First-principles data

## orthorhombic ordered Al₀.₂₅In₀.₇₅O (Amm2)
HISS results
conventional cell volume: 262.5 Å³
number of atoms in the cell: 16